First-principles data

With r2SCAN+rVV10, we obtain for the rubidium arsenide Rb4As3 (Cmcm, no. 63) a net magnetic moment of 0.00 μB/formula unit.

Calculations on BaBe2(PO4)2 (P-3) with DFT (r2SCAN) yield a total spin moment of 0.00 μB per formula unit.

With revTPSS, we obtain for the titanium rhenium nitride TiRe4N3 (P-6m2, no. 187) a magnetic moment per formula unit of 0.00 μB.

With r2SCAN+rVV10, we obtain for Tl2Pt3SeS3 (Pm) a total magnetization of 0.00 μB per formula unit.